Calculated properties

## Pb2In3GaO8 (R-3m)
MACE-MPA-0+D3(BJ) (machine-learned potential) results
unit cell volume (hexagonal axes): 617.5 Å³
number of formula units Z: 3